r²SCAN run on RhRuSe4 (space group P2_1/c, monoclinic) finished: electric field gradient (EFG) V_zz at rhodium nuclei = -3.22 ×10²¹ V/m², EFG asymmetry parameter η at the Rh site = 0.27, electric field gradient (EFG) V_zz at ruthenium nuclei = -4.54 ×10²¹ V/m², EFG asymmetry parameter η at the Ru site = 0.22, magnitude of the Ru quadrupole coupling constant = 50.5 MHz, highest zero-field quadrupole resonance frequency of the Ru nuclei = 15.0 MHz
r²SCAN run on CuAu4ZnAl2 (space group R-3m, rhombohedral) finished: electric field gradient (EFG) V_zz at copper nuclei = -0.07 ×10²¹ V/m², EFG asymmetry parameter η at the Cu site = 0.00, magnitude of the Cu quadrupole coupling constant = 0.360 MHz, highest zero-field quadrupole resonance frequency of the Cu nuclei = 0.180 MHz, electric field gradient (EFG) V_zz at zinc nuclei = 0.06 ×10²¹ V/m², EFG asymmetry parameter η at the Zn site = 0.00
r²SCAN run on NiZn3 (space group Pm-3m) finished: electric field gradient (EFG) V_zz at nickel nuclei = 0.00 ×10²¹ V/m², electric field gradient (EFG) V_zz at zinc nuclei = 2.31 ×10²¹ V/m², EFG asymmetry parameter η at the Zn site = 0.00, magnitude of the Zn quadrupole coupling constant = 6.83 MHz, highest zero-field quadrupole resonance frequency of the Zn nuclei = 2.05 MHz
r²SCAN run on Sc2Cu2Zn3 (space group C2/m) finished: electric field gradient (EFG) V_zz at scandium nuclei = 0.62 ×10²¹ V/m², EFG asymmetry parameter η at the Sc site = 0.07, magnitude of the Sc quadrupole coupling constant = 3.29 MHz, highest zero-field quadrupole resonance frequency of the Sc nuclei = 0.704 MHz, electric field gradient (EFG) V_zz at copper nuclei = 3.52 ×10²¹ V/m², EFG asymmetry parameter η at the Cu site = 0.64